Computed values

AgLaOTe in P4/nmm, strontium at the silver position (Sr_Ag) by r2SCAN with HSE06 band edges (remark: further charges may be stable) → zero-phonon line (ZPL) for hole capture at q = -1 1.70 eV, reorganization energy for hole capture by the q = -1 defect 0.37 eV, mean phonon energy of the q → q + 1 hole-capture transition with q = -1 17 meV, HR factor S, lower limit (h⁺ capture, charge state -1) 21.6, classical energy barrier for hole capture by multiphonon emission at charge -1 1.19 eV, luminescence band maximum for radiative capture of a hole by the defect with charge -1 1.33 eV
AuNiCa₂N in P4/mmm by r2SCAN → abs(CQ) for Ni 8.65 MHz, Ni NQR frequency ν_NQR (highest line) 4.33 MHz, N-site Vzz -0.50 ×10²¹ V/m², EFG asymmetry (N) 0.00, abs(CQ) for N 0.249 MHz, N NQR frequency ν_NQR (highest line) 0.187 MHz
SnCu₅Ni₆ in Cmmm by r2SCAN → product of resistivity and electron mean free path along the least favourable axis 9.75 ×10⁻¹⁶ Ω m², current spin polarization 6 %
GeBi₂Te₄ in R-3m, biaxially strained by -1% in the (10-10) plane by HSE06 → calculated direct band gap 0.949 eV, orientationally averaged effective hole mass (harmonic average) 0.138 mₑ [measured: unstrained GeBi2Te4 (R-3m): band gap 0.18 eV]
NaAu(CN₃S₂)₂·3H₂O in P-1 by r2SCAN+rVV10 → energy above the ground-state hull 243 meV/atom, cohesive energy Ec 3.98 eV/atom, ρ_calc 2.82 g/cc, SOC-corrected formation energy -0.326 eV/atom
MgSc₈ in Fmmm by r2SCAN → 44 component of the elastic stiffness tensor in Voigt notation 45.1 GPa, 55 component of the elastic stiffness tensor in Voigt notation 44.9 GPa, 66 component of the elastic stiffness tensor in Voigt notation 46.6 GPa
La2MgRh3Ge4 in P-4m2 by r2SCAN → absorption cross section per particle volume (C_abs/V) for a small sphere immersed in water, 400 to 700 nm 22 μm²/μm³, absorption cross section per particle volume (C_abs/V) for a small sphere immersed in water, 700 to 1350 nm 6.7 μm²/μm³
ordered W₀.₅Mo₀.₅Se₂ in P-6m2 by r2SCAN and r2SCAN+rVV10 (remark: signs depend on the cell's orientation) → clamped-ion electro-optic coefficient r22 0.21 pm/V